Calculations on orthorhombic Sn3GeO8 (space group Immm) with rigid-ion Morse (force field) yield a unit cell volume of 271.4 Å³ and a number of formula units Z of 2.
Calculations on orthorhombic ScRe2SiC (space group Cmcm) with r²SCAN yield a unit cell volume (20 atoms) of 297.2 Å³.
Calculations on cubic Cs2CeHgI6 (space group Fm-3m) with r2SCAN+U yield a unit cell volume of 2009 Å³ and a number of formula units Z of 4.
Calculations on monoclinic bismuth(I) chloride (space group C2/m) with PBE+D3 yield a unit cell volume (Z = 16) of 987.5 Å³.
With r2SCAN+rVV10, we obtain for Ca3La2Sb4 (space group P63/mcm) a unit cell volume of 595.1 Å³ and a number of formula units Z of 2.
Calculations on wurtzite ZnTe (space group P63mc) with PET-OMAD-S (machine-learned potential) yield a unit cell volume of 112.1 Å³ and a number of formula units Z of 2.
Calculations on rhombohedral BaLi4As2 (space group R-3m) with SCAN+rVV10 yield a unit cell volume (hexagonal axes, Z = 3) of 427.1 Å³.
With r2SCAN+D3(BJ), we obtain for tetragonal LiHg2AlSe4 (space group I-4) a unit cell volume (Z = 2) of 409.8 Å³ and a volume per atom of 25.61 Å³.
With r2SCAN+rVV10, we obtain for triclinic C8H16BaN4O9S2 (space group P-1) a unit cell volume of 787.2 Å³ and a number of formula units Z of 2.
Calculations on monoclinic BeCuSeTe (space group Cc) with GGA-PBEsol yield a unit cell volume of 330.0 Å³ and a number of formula units Z of 4.
Calculations on auricupride (AuCu3) with GGA-PBE yield a unit cell volume of 53.75 Å³ and a number of atoms in the cell of 4.
Calculations on trigonal SnPtS2Se2 (space group P3m1) with r2SCAN+D3(BJ) yield a unit cell volume (6 atoms) of 133.6 Å³ and a volume per atom of 22.27 Å³.
With GGA-PBE, we obtain for orthorhombic Na2Bi2O3Se (space group Imm2) a unit cell volume (16 atoms) of 344.6 Å³.
Calculations on orthorhombic Cs2ZnGe3Se8 (space group P212121) with RPBE (remark: it relaxed far from the starting structure) yield a unit cell volume of 2172 Å³ and a number of atoms in the cell of 56.
With r²SCAN, we obtain for TiCo2Al3 (space group P4/mmm) a unit cell volume (6 atoms) of 77.58 Å³.
Calculations on KBrF6 (space group R-3m) with rMS-RPBEl yield a unit cell volume (hexagonal axes) of 453.5 Å³ and a number of atoms in the cell of 24.
Calculations on orthorhombic Ag2In4BiSbTe4 (space group C222) with GGA-PBEsol yield a unit cell volume (24 atoms) of 818.6 Å³.
Calculations on tetragonal Pb2SnGeP4 (space group I-4) with LDA yield a unit cell volume of 384.0 Å³ and a number of formula units Z of 2.
With r²SCAN, we obtain for trigonal K3AgCr2O8 (space group P-3m1) a unit cell volume of 220.4 Å³ and a number of atoms in the cell of 14.
Calculations on monoclinic NiMn7O12 (space group C2/c) with r2SCAN+U yield a unit cell volume of 830.4 Å³ and a number of formula units Z of 4.
Calculations on hexagonal NbSeTe (space group P-6m2) with PBE+D3(BJ) yield a unit cell volume of 138.9 Å³ and a number of atoms in the cell of 6.
With PET-OMAD-S (machine-learned potential), we obtain for tetragonal zirconium disulphide (space group I41/amd) a unit cell volume (12 atoms) of 273.1 Å³ and a volume per atom of 22.76 Å³.
With optB86b-vdW, we obtain for beta-gold monoselenide a unit cell volume of 185.0 Å³, a number of formula units Z of 4 and a volume per atom of 23.12 Å³.
Calculations on orthorhombic InAl3P2SbAs (space group Amm2) with PET-MAD-S 1.6 (machine-learned potential) yield a unit cell volume of 390.6 Å³ and a number of formula units Z of 2.
With LDA, we obtain for HfNbCoSi2 (space group I-4m2) a unit cell volume (Z = 2) of 149.4 Å³.
With r²SCAN, we obtain for antifluorite Be2Si a unit cell volume of 147.5 Å³ and a number of formula units Z of 4.
With r2SCAN+rVV10, we obtain for Co2NiAl (space group P4/mmm) a unit cell volume (Z = 1) of 44.62 Å³.
With r²SCAN, we obtain for orthorhombic LaMn6Ge6 (space group Immm) a unit cell volume of 432.4 Å³, a number of atoms in the cell of 26 and a volume per atom of 16.63 Å³.
Calculations on tetragonal NbCu (space group P4/mmm) with r2SCAN+rVV10 yield a unit cell volume (Z = 1) of 29.29 Å³.
With PBE+SOC, we obtain for CsCl-type cobalt monoaluminide a unit cell volume (2 atoms) of 23.19 Å³.
With r²SCAN, we obtain for tetragonal MgPd8 (space group I4/mmm) a unit cell volume (18 atoms) of 269.6 Å³.
Calculations on monoclinic HfZr2N3 (space group P21/m) with MACE-MPA-0 (machine-learned potential) yield a unit cell volume (Z = 2) of 144.6 Å³.